Calculated properties

- SiN glass (atomic ratio Si:N = 42.9:57.1), H incorporated on the N site: hybrid DFT (HSE06) (remark: this method missed its lab check in oxides; a learned potential made the glass) σ[ε_vert(+1→+2) − E_VBM] over sites 0.67 eV, σ[ε_vert(+1→0) − E_VBM] over sites 0.82 eV